{"formula": "rhombohedral SnLa2CaO6", "sg": "R-3", "xc": "SG4", "atomic volume [Å³ per atom]": 14}
{"formula": "Cr2SbTe6", "sg": "P-31m", "xc": "SevenNet-l3i5 (machine-learned potential)", "remark": "doubtful: it relaxed to a cell whose proportions differ from the given one's by over 8%", "atomic volume [Å³ per atom]": 29}